Calculated properties

Formula	Space group	Theory	Result
kotulskite (PdTe)	P63/mmc	optB88-vdW	unit cell volume (Z = 2) 91.20 Å³; volume per atom 22.80 Å³
ScAsS	Pnma, no. 62	r2SCAN meta-GGA	unit cell volume (12 atoms) 237.1 Å³
RbZnBi	P63/mmc, no. 194	r2SCAN meta-GGA	unit cell volume (Z = 2) 217.3 Å³
BaSrZrSnO6	P42/mmc, no. 131	DFT (PBEsol)	unit cell volume 280.9 Å³; number of formula units Z 2
BiMgSe2I	C2/m, no. 12	r2SCAN meta-GGA	unit cell volume (Z = 4) 574.8 Å³
MnCoPt6Ni	Fmm2, no. 42	PET-OMat-S (machine-learned potential)	unit cell volume 507.3 Å³; number of atoms in the cell 36
Pb2Ge2STe3	R3m	MACE-MPA-0 (machine-learned potential)	unit cell volume (hexagonal axes, 24 atoms) 726.6 Å³
Al2AsP	P-4m2, no. 115	DFT (PBE)	unit cell volume 88.83 Å³; number of formula units Z 1; volume per atom 22.21 Å³
SrMgAgSn2	I-4m2, no. 119	r2SCAN meta-GGA	unit cell volume (10 atoms) 265.3 Å³; volume per atom 26.53 Å³
TiNbMoSi6	P2, no. 3	DFT (PBEsol)	unit cell volume (9 atoms) 124.2 Å³; volume per atom 13.80 Å³
Sr7V4O17	R-3m	r2SCAN+rVV10	unit cell volume (hexagonal axes, Z = 3) 1319 Å³
ZnSnO2	Imma, no. 74	HSE06+D3	unit cell volume (16 atoms) 270.7 Å³
NiAgO2	P2/m	HSE06 hybrid DFT	unit cell volume (Z = 2) 91.84 Å³
TiZr2NbSi4	Pmmm, no. 47	DFT (PBEsol)	unit cell volume 129.0 Å³; number of formula units Z 1; volume per atom 16.13 Å³
Hf2ZrCo3	P4/mmm, no. 123	PET-OMat-S (machine-learned potential)	unit cell volume 95.46 Å³; number of formula units Z 1
W10O29	P2/m	r2SCAN meta-GGA	unit cell volume 1078 Å³; number of atoms in the cell 78